## Cd3SiAs3 [P2/c], (010) surface
r2SCAN+rVV10 results
γ_surf: 0.57 J/m²

## CrRu3 [Pm-3m], +0.8% uniaxial strain along [001]
vdW-DF-cx results
volume: 13.1 Å³ per atom